[r2SCAN+U] CrCsP2O7 (space group P21/c, no. 14): elastic stiffness constant C44 = 35.2 GPa, elastic stiffness constant C55 = 46.3 GPa, elastic stiffness constant C66 = 73.1 GPa, elastic stiffness constant C15 = -1.8 GPa, elastic stiffness constant C25 = 4.1 GPa, elastic stiffness constant C35 = 3.2 GPa
[r²SCAN] chalcopyrite GaInP2: elastic stiffness constant C11 = 119 GPa, elastic stiffness constant C12 = 57.3 GPa, elastic stiffness constant C13 = 57.6 GPa, elastic stiffness constant C33 = 115 GPa, elastic stiffness constant C44 = 57.6 GPa, elastic stiffness constant C66 = 57.5 GPa